We ran DFT (PBEsol) on Nb$_{3}$Mo$_{2}$Ru in Cmmm, orthorhombic and found that its formation energy per atom is -0.20 eV per atom.